With r²SCAN, we obtain for lead dioxide (space group I4/m, No. 87) a unit cell volume (Z = 8) of 424.3 Å³ and a volume per atom of 17.68 Å³.